{"formula": "Zn2(BO3)(OH)", "sg": "P2_1, no. 4", "xc": "an optimally tuned hybrid (PBE-based, with a spin-orbit correction)", "calculated optimally tuned hybrid-functional separation between the lowest direct gap and the fundamental gap [eV]": 0.20}